wurtzite GaN [P63mc, hexagonal], C replacing N complexed with Sn replacing Ga
functional: r2SCAN
minimum energy found with respect to the nearest pair for charge 0 and defect–defect distance 3.23 Å: 0.27 eV
minimum energy found with respect to the nearest pair for charge 0 and defect–defect distance 3.73 Å: 0.39 eV
minimum energy found with respect to the nearest pair for charge 0 and defect–defect distance 3.74 Å: 0.41 eV
minimum energy found with respect to the nearest pair for charge 0 and defect–defect distance 4.54 Å: 0.48 eV